{"formula": "SrCaTi₂O₆", "sg": "Imm2", "xc": "MACE-MPA-0 (machine-learned potential)", "wavenumber of the lowest-lying optical phonon at the Brillouin zone centre (negative if imaginary) [1/cm]": -79.65}
{"formula": "B₄N₂PAs", "sg": "R3m", "case": "uniaxial strain ∥ [11-20]: +0.8%", "xc": "SevenNet-l3i5 (machine-learned potential)", "wavenumber of the lowest-lying optical phonon at the Brillouin zone centre (negative if imaginary) [1/cm]": 136.9}
{"formula": "AuGeP₂", "sg": "I-42d", "xc": "PET-OMat-S (machine-learned potential)", "wavenumber of the lowest-lying optical phonon at the Brillouin zone centre (negative if imaginary) [1/cm]": 58.63}
{"formula": "SrLaZnIn", "sg": "F-43m", "xc": "MACE-MPA-0 (machine-learned potential)", "wavenumber of the lowest-lying optical phonon at the Brillouin zone centre (negative if imaginary) [1/cm]": 62.66}
{"formula": "TaAu", "sg": "P4/nmm", "case": "+2.4% uniaxial strain along [100]", "xc": "DFT (PBEsol)", "wavenumber of the lowest-lying optical phonon at the Brillouin zone centre (negative if imaginary) [1/cm]": 44.61}
{"formula": "scheelite CaWO₄", "case": "uniaxial strain ∥ [001]: -1%", "experiment": "unstrained CaWO4 (scheelite, I41/a): electronic permittivity = 3.65 (in the basal plane), refractive index = 1.92 (at 589 nm, mean index), size of the birefringence = 0.016 (single crystal, at 589 nm)", "xc": "DFT (PBEsol)", "wavenumber of the lowest-lying optical phonon at the Brillouin zone centre (negative if imaginary) [1/cm]": 78.73, "average ε_∞": 3.952, "static refractive index n(0) averaged over directions": 1.988, "n_e − n_o": 0.019}
{"formula": "A15 Fe", "xc": "EAM (force field)", "wavenumber of the lowest-lying optical phonon at the Brillouin zone centre (negative if imaginary) [1/cm]": 115.2}
{"formula": "MgAl₂Se₄", "sg": "I-42m", "xc": "PET-OMat-S (machine-learned potential)", "wavenumber of the lowest-lying optical phonon at the Brillouin zone centre (negative if imaginary) [1/cm]": 88.81, "Tr(κ_L)/3 at 300 K [W/(m K)]": 10.04, "lattice thermal conductivity κ_⊥ (normal to c) at 300 K [W/(m K)]": 11.95, "lattice contribution to the c-axis thermal conductivity at 300 K [W/(m K)]": 6.212, "average lattice thermal conductivity of the isotopically pure crystal at 300 K [W/(m K)]": 10.52}